First-principles data

compound; symmetry; method; result
CuTaTe₂; P2₁/m, monoclinic; r2SCAN; "ħω_p 2.11 eV; square root of the mean-square Fermi velocity 3.54 ×10⁵ m/s; bulk resistivity × electron mean free path 40.8 ×10⁻¹⁶ Ω m²; ω_p,min 1.50 eV; maximum plasma frequency 2.54 eV; ρλ along the most favorable axis 28.1 ×10⁻¹⁶ Ω m²"
Sc₃MgZn₄; I4/mmm, tetragonal; r2SCAN; "ħω_p 3.42 eV; square root of the mean-square Fermi velocity 4.56 ×10⁵ m/s; bulk resistivity × electron mean free path 21.2 ×10⁻¹⁶ Ω m²; ω_p,min 3.34 eV; maximum plasma frequency 3.58 eV; ρλ along the most favorable axis 18.3 ×10⁻¹⁶ Ω m²"
Sc2Rh5AgB2; P4/mbm; r2SCAN; "ħω_p 3.55 eV; square root of the mean-square Fermi velocity 3.72 ×10⁵ m/s; bulk resistivity × electron mean free path 15.4 ×10⁻¹⁶ Ω m²; ω_p,min 2.31 eV; maximum plasma frequency 5.22 eV; ρλ along the most favorable axis 6.91 ×10⁻¹⁶ Ω m²"
Y₄IrSe₂; Cmcm, orthorhombic; r2SCAN+rVV10; "ħω_p 2.21 eV; square root of the mean-square Fermi velocity 3.03 ×10⁵ m/s; bulk resistivity × electron mean free path 32.2 ×10⁻¹⁶ Ω m²; ω_p,min 1.58 eV; maximum plasma frequency 3.10 eV; ρλ along the most favorable axis 17.8 ×10⁻¹⁶ Ω m²"
RhAuAl₂; Amm2, orthorhombic; r2SCAN; "ħω_p 5.48 eV; square root of the mean-square Fermi velocity 7.23 ×10⁵ m/s; bulk resistivity × electron mean free path 12.9 ×10⁻¹⁶ Ω m²; ω_p,min 5.26 eV; maximum plasma frequency 5.72 eV; ρλ along the most favorable axis 11.9 ×10⁻¹⁶ Ω m²"
Y₂RhIr; P4/mmm, tetragonal; r2SCAN; "ħω_p 4.64 eV; square root of the mean-square Fermi velocity 5.83 ×10⁵ m/s; bulk resistivity × electron mean free path 14.7 ×10⁻¹⁶ Ω m²; ω_p,min 4.45 eV; maximum plasma frequency 4.74 eV; ρλ along the most favorable axis 13.7 ×10⁻¹⁶ Ω m²"
C₁₀H₁₀AuN₂O₂S₈; P2₁/c, monoclinic; r2SCAN+rVV10; "ħω_p 0.62 eV; square root of the mean-square Fermi velocity 1.23 ×10⁵ m/s; bulk resistivity × electron mean free path 161 ×10⁻¹⁶ Ω m²; ω_p,min 0.10 eV; maximum plasma frequency 0.99 eV; ρλ along the most favorable axis 63.3 ×10⁻¹⁶ Ω m²"
Nb2CuIn; P4/mmm; r2SCAN; "ħω_p 4.86 eV; square root of the mean-square Fermi velocity 4.24 ×10⁵ m/s; bulk resistivity × electron mean free path 9.68 ×10⁻¹⁶ Ω m²; ω_p,min 3.43 eV; maximum plasma frequency 5.44 eV; ρλ along the most favorable axis 7.91 ×10⁻¹⁶ Ω m²"
La₇Ir₅; C2/m, monoclinic; r2SCAN; "ħω_p 2.81 eV; square root of the mean-square Fermi velocity 3.80 ×10⁵ m/s; bulk resistivity × electron mean free path 25.7 ×10⁻¹⁶ Ω m²; ω_p,min 2.61 eV; maximum plasma frequency 3.13 eV; ρλ along the most favorable axis 21.8 ×10⁻¹⁶ Ω m²"
Sc₅Rh₆In; Cmmm, orthorhombic; r2SCAN; "ħω_p 3.08 eV; square root of the mean-square Fermi velocity 4.87 ×10⁵ m/s; bulk resistivity × electron mean free path 27.8 ×10⁻¹⁶ Ω m²; ω_p,min 2.95 eV; maximum plasma frequency 3.24 eV; ρλ along the most favorable axis 25.8 ×10⁻¹⁶ Ω m²"
SrCuGa₃; I4mm, tetragonal; r2SCAN; "ħω_p 6.11 eV; square root of the mean-square Fermi velocity 9.26 ×10⁵ m/s; bulk resistivity × electron mean free path 12.4 ×10⁻¹⁶ Ω m²; ω_p,min 5.60 eV; maximum plasma frequency 6.34 eV; ρλ along the most favorable axis 11.3 ×10⁻¹⁶ Ω m²"
Ni2Pt3; R-3m; r2SCAN; "ħω_p 6.47 eV; square root of the mean-square Fermi velocity 6.99 ×10⁵ m/s; bulk resistivity × electron mean free path 8.64 ×10⁻¹⁶ Ω m²; ω_p,min 2.15 eV; maximum plasma frequency 7.78 eV; ρλ along the most favorable axis 6.08 ×10⁻¹⁶ Ω m²"
Mg2PtGe; P63/mmc; r2SCAN; "ħω_p 4.14 eV; square root of the mean-square Fermi velocity 8.10 ×10⁵ m/s; bulk resistivity × electron mean free path 24.1 ×10⁻¹⁶ Ω m²; ω_p,min 2.36 eV; maximum plasma frequency 4.79 eV; ρλ along the most favorable axis 18.2 ×10⁻¹⁶ Ω m²"
Ba₂Ni₂Zn; Immm, orthorhombic; r2SCAN; "ħω_p 3.45 eV; square root of the mean-square Fermi velocity 3.83 ×10⁵ m/s; bulk resistivity × electron mean free path 17.6 ×10⁻¹⁶ Ω m²; ω_p,min 2.19 eV; maximum plasma frequency 4.22 eV; ρλ along the most favorable axis 13.5 ×10⁻¹⁶ Ω m²"
Sc₃Rh₂PtGa₃; P6̄2m, hexagonal; r2SCAN; "ħω_p 3.69 eV; square root of the mean-square Fermi velocity 3.70 ×10⁵ m/s; bulk resistivity × electron mean free path 15.0 ×10⁻¹⁶ Ω m²; ω_p,min 3.16 eV; maximum plasma frequency 4.57 eV; ρλ along the most favorable axis 11.9 ×10⁻¹⁶ Ω m²"
Y₂Mg₃Ag₂; C2/m, monoclinic; r2SCAN; "ħω_p 3.99 eV; square root of the mean-square Fermi velocity 4.82 ×10⁵ m/s; bulk resistivity × electron mean free path 16.5 ×10⁻¹⁶ Ω m²; ω_p,min 2.86 eV; maximum plasma frequency 5.04 eV; ρλ along the most favorable axis 11.8 ×10⁻¹⁶ Ω m²"
Nb2Cr3Ru; P63/mmc; r2SCAN; "ħω_p 1.90 eV; square root of the mean-square Fermi velocity 1.44 ×10⁵ m/s; bulk resistivity × electron mean free path 21.2 ×10⁻¹⁶ Ω m²; ω_p,min 1.64 eV; maximum plasma frequency 2.34 eV; ρλ along the most favorable axis 15.0 ×10⁻¹⁶ Ω m²"
Co6ZnGa5; Cmmm; r2SCAN; "ħω_p 4.06 eV; square root of the mean-square Fermi velocity 5.48 ×10⁵ m/s; bulk resistivity × electron mean free path 17.0 ×10⁻¹⁶ Ω m²; ω_p,min 3.83 eV; maximum plasma frequency 4.22 eV; ρλ along the most favorable axis 15.5 ×10⁻¹⁶ Ω m²"
MgCu₂Ga; Fm3̄m, cubic; r2SCAN; "ħω_p 8.00 eV; square root of the mean-square Fermi velocity 12.9 ×10⁵ m/s; bulk resistivity × electron mean free path 10.0 ×10⁻¹⁶ Ω m²"
Ta8Ir; I4/mmm; r2SCAN; "ħω_p 5.14 eV; square root of the mean-square Fermi velocity 4.48 ×10⁵ m/s; bulk resistivity × electron mean free path 9.28 ×10⁻¹⁶ Ω m²; ω_p,min 4.24 eV; maximum plasma frequency 6.57 eV; ρλ along the most favorable axis 5.59 ×10⁻¹⁶ Ω m²"
Sr₂Pt₈As; Amm2, orthorhombic; r2SCAN; "ħω_p 3.49 eV; square root of the mean-square Fermi velocity 4.36 ×10⁵ m/s; bulk resistivity × electron mean free path 18.9 ×10⁻¹⁶ Ω m²; ω_p,min 2.69 eV; maximum plasma frequency 4.40 eV; ρλ along the most favorable axis 12.3 ×10⁻¹⁶ Ω m²"
Li₃Al₂; R3̄m, rhombohedral; r2SCAN; "ħω_p 5.35 eV; square root of the mean-square Fermi velocity 9.78 ×10⁵ m/s; bulk resistivity × electron mean free path 16.9 ×10⁻¹⁶ Ω m²; ω_p,min 5.14 eV; maximum plasma frequency 5.45 eV; ρλ along the most favorable axis 16.1 ×10⁻¹⁶ Ω m²"
Mg₃ZrRh₃; Cmmm, orthorhombic; r2SCAN; "ħω_p 3.62 eV; square root of the mean-square Fermi velocity 5.23 ×10⁵ m/s; bulk resistivity × electron mean free path 20.6 ×10⁻¹⁶ Ω m²; ω_p,min 3.40 eV; maximum plasma frequency 3.80 eV; ρλ along the most favorable axis 18.0 ×10⁻¹⁶ Ω m²"
La5Rh3In2; I213; r2SCAN; "ħω_p 1.73 eV; square root of the mean-square Fermi velocity 1.67 ×10⁵ m/s; bulk resistivity × electron mean free path 30.6 ×10⁻¹⁶ Ω m²"
V₂FePd₆; Fmmm, orthorhombic; r2SCAN; "ħω_p 3.38 eV; square root of the mean-square Fermi velocity 3.44 ×10⁵ m/s; bulk resistivity × electron mean free path 17.2 ×10⁻¹⁶ Ω m²; ω_p,min 2.42 eV; maximum plasma frequency 4.14 eV; ρλ along the most favorable axis 12.5 ×10⁻¹⁶ Ω m²"
Mg8InSn4; Pm-3m; r2SCAN; "ħω_p 4.21 eV; square root of the mean-square Fermi velocity 7.69 ×10⁵ m/s; bulk resistivity × electron mean free path 23.0 ×10⁻¹⁶ Ω m²"
HfPdSi; Pnma, orthorhombic; r2SCAN; "ħω_p 1.05 eV; square root of the mean-square Fermi velocity 3.69 ×10⁵ m/s; bulk resistivity × electron mean free path 169 ×10⁻¹⁶ Ω m²; ω_p,min 0.87 eV; maximum plasma frequency 1.25 eV; ρλ along the most favorable axis 125 ×10⁻¹⁶ Ω m²"
La₂Fe₂Ga; Immm, orthorhombic; r2SCAN; "ħω_p 1.89 eV; square root of the mean-square Fermi velocity 2.04 ×10⁵ m/s; bulk resistivity × electron mean free path 30.6 ×10⁻¹⁶ Ω m²; ω_p,min 1.66 eV; maximum plasma frequency 2.14 eV; ρλ along the most favorable axis 24.3 ×10⁻¹⁶ Ω m²"
CoZnSb₆; C2/m, monoclinic; r2SCAN+rVV10; "ħω_p 2.61 eV; square root of the mean-square Fermi velocity 4.25 ×10⁵ m/s; bulk resistivity × electron mean free path 33.0 ×10⁻¹⁶ Ω m²; ω_p,min 1.97 eV; maximum plasma frequency 3.21 eV; ρλ along the most favorable axis 22.5 ×10⁻¹⁶ Ω m²"
Ca₅Bi₃O; I4/mcm, tetragonal; r2SCAN+rVV10; "ħω_p 2.23 eV; square root of the mean-square Fermi velocity 4.19 ×10⁵ m/s; bulk resistivity × electron mean free path 45.7 ×10⁻¹⁶ Ω m²; ω_p,min 0.30 eV; maximum plasma frequency 2.72 eV; ρλ along the most favorable axis 30.7 ×10⁻¹⁶ Ω m²"
Sr2MgPt3As4; P-4m2; r2SCAN; "ħω_p 3.83 eV; square root of the mean-square Fermi velocity 7.04 ×10⁵ m/s; bulk resistivity × electron mean free path 24.3 ×10⁻¹⁶ Ω m²; ω_p,min 2.44 eV; maximum plasma frequency 4.36 eV; ρλ along the most favorable axis 19.1 ×10⁻¹⁶ Ω m²"
Mg₄PdCu₂; R3̄m, rhombohedral; r2SCAN; "ħω_p 6.22 eV; square root of the mean-square Fermi velocity 8.27 ×10⁵ m/s; bulk resistivity × electron mean free path 11.1 ×10⁻¹⁶ Ω m²; ω_p,min 5.47 eV; maximum plasma frequency 6.57 eV; ρλ along the most favorable axis 10.4 ×10⁻¹⁶ Ω m²"